First-principles data

With r²SCAN with spin–orbit coupling, we obtain for Ag3Sc3ZrS8 [R-3m] a undoped Seebeck coefficient (a, 900 K) of 102 μV/K and a undoped Seebeck coefficient (c, 900 K) of 732 μV/K.

Calculations on Nb3TeCl7 [No. 164] with HSE06 with spin–orbit coupling (remark: The electrons are so heavy that they may hop rather than move in bands, which the calculation assumes) yield a undoped Seebeck coefficient (900 K) of -322 μV/K.

Calculations on SrGa2Te4 [No. 66] with r²SCAN with spin–orbit coupling (remark: The undoped crystal's own electrons and holes change the coefficient by 10 μV/K or more up to 10¹⁸ per cm³ at 600 K and up to 10¹⁹ at 900 K, and the second set's often at heavier doping and lower temperature too. Those values, of which some even have their sign reversed, hang on the gap, and on giving electrons and holes the same relaxation time. r2SCAN usually makes a gap too narrow. HSE06 gives these bands a gap of 0.85 eV) yield a undoped Seebeck coefficient (a, 600 K) of -115 μV/K, a undoped Seebeck coefficient (a, 900 K) of -103 μV/K, a undoped Seebeck coefficient (b, 300 K) of -503 μV/K, a undoped Seebeck coefficient (b, 600 K) of -269 μV/K and a undoped Seebeck coefficient (b, 900 K) of -190 μV/K.

With HSE06 with spin–orbit coupling, we obtain for L12 ZrPt3 a undoped Seebeck coefficient (300 K) of -7 μV/K, a undoped Seebeck coefficient (600 K) of -6 μV/K and a undoped Seebeck coefficient (900 K) of -11 μV/K.

Calculations on SrAg2GeSe2S2 [C2] with HSE06 with spin–orbit coupling yield a undoped Seebeck coefficient (best conducting, 600 K) of -261 μV/K, a undoped Seebeck coefficient (best conducting, 900 K) of -150 μV/K, a undoped Seebeck coefficient (second, 600 K) of -47 μV/K, a undoped Seebeck coefficient (second, 900 K) of 6 μV/K, a undoped Seebeck coefficient (third, 600 K) of -377 μV/K and a undoped Seebeck coefficient (third, 900 K) of -272 μV/K.

Calculations on AgZn2InTe4 [No. 121] with HSE06 with spin–orbit coupling yield a undoped Seebeck coefficient (900 K) of -438 μV/K.

With r²SCAN with spin–orbit coupling, we obtain for CsSnSe3 [P-1] (remark: The undoped crystal's own electrons and holes change the coefficient by 10 μV/K or more up to 10¹⁸ per cm³ at 900 K, and the second set's often at heavier doping and lower temperature too. Those values hang on the gap, and on giving electrons and holes the same relaxation time. r2SCAN usually makes a gap too narrow. HSE06 gives these bands a gap of 1.89 eV) a undoped Seebeck coefficient (900 K) of -575 μV/K.

With HSE06 with spin–orbit coupling, we obtain for indium(I) iodide [No. 63] a undoped Seebeck coefficient (900 K) of -38 μV/K.

With r²SCAN with spin–orbit coupling, we obtain for YMgAl [P-62m] (remark: The undoped crystal's own electrons and holes change the coefficient by 10 μV/K or more up to 10²¹ per cm³ at 300 K, up to 10²¹ at 600 K and up to 10²¹ at 900 K, and the second set's often at heavier doping and lower temperature too. Those values, of which some even have their sign reversed, hang on the overlap, and on giving electrons and holes the same relaxation time. r2SCAN can close a real gap. HSE06 gives these bands no gap) a undoped Seebeck coefficient (a, 300 K) of -14 μV/K, a undoped Seebeck coefficient (a, 600 K) of -24 μV/K, a undoped Seebeck coefficient (a, 900 K) of -24 μV/K, a undoped Seebeck coefficient (c, 300 K) of -19 μV/K, a undoped Seebeck coefficient (c, 600 K) of -28 μV/K and a undoped Seebeck coefficient (c, 900 K) of -24 μV/K.

Calculations on RuAl2 [No. 139] with r²SCAN with spin–orbit coupling (remark: The undoped crystal's own electrons and holes change the coefficient by 10 μV/K or more up to 10¹⁹ per cm³ at 300 K, up to 10²⁰ at 600 K and up to 10²⁰ at 900 K, and the second set's often at heavier doping and lower temperature too. Those values hang on the overlap, and on giving electrons and holes the same relaxation time. HSE06 gives these bands a gap of 0.45 eV) yield a undoped Seebeck coefficient (a, 300 K) of 20 μV/K, a undoped Seebeck coefficient (a, 600 K) of 33 μV/K, a undoped Seebeck coefficient (a, 900 K) of 48 μV/K, a undoped Seebeck coefficient (c, 300 K) of 66 μV/K, a undoped Seebeck coefficient (c, 600 K) of 73 μV/K and a undoped Seebeck coefficient (c, 900 K) of 81 μV/K.

Calculations on ErCuPb [No. 186] with r²SCAN with spin–orbit coupling (remark: The undoped crystal's own electrons and holes change the coefficient by 10 μV/K or more up to 10²⁰ per cm³ at 300 K, up to 10²¹ at 600 K and up to 10²¹ at 900 K, and the second set's often at heavier doping and lower temperature too. Those values, of which some even have their sign reversed, hang on the overlap, and on giving electrons and holes the same relaxation time. r2SCAN can close a real gap. In the DFT code and without spin-orbit coupling, HSE06 gives these bands no gap) yield a undoped Seebeck coefficient (300 K) of -14 μV/K, a undoped Seebeck coefficient (600 K) of -26 μV/K and a undoped Seebeck coefficient (900 K) of -34 μV/K.

With r²SCAN with spin–orbit coupling, we obtain for CuInZrSe2S [No. 63] (remark: The undoped crystal's own electrons and holes change the coefficient by 10 μV/K or more up to 10¹⁸ per cm³ at 600 K and up to 10¹⁹ at 900 K, and the second set's often at heavier doping and lower temperature too. Those values hang on the gap, and on giving electrons and holes the same relaxation time. r2SCAN usually makes a gap too narrow. HSE06 gives these bands a gap of 0.79 eV) a undoped Seebeck coefficient (a, 300 K) of -450 μV/K, a undoped Seebeck coefficient (a, 600 K) of -368 μV/K, a undoped Seebeck coefficient (a, 900 K) of -268 μV/K, a undoped Seebeck coefficient (b, 300 K) of 690 μV/K, a undoped Seebeck coefficient (b, 600 K) of 399 μV/K and a undoped Seebeck coefficient (b, 900 K) of 289 μV/K.